{"formula": "a-O60Al40", "case": "Si-on-Al substitution (Si_Al), site-averaged", "xc": "HSE06", "remark": "this method missed its lab check; a learned potential made the glass", "ε_vert(0→+1) − E_VBM [eV]": 2.71, "E_CBM − ε_vert(0→+1) [eV]": 2.73, "ε_vert(-1→0) − E_VBM [eV]": 1.38, "E_CBM − ε_vert(-1→0) [eV]": 4.08}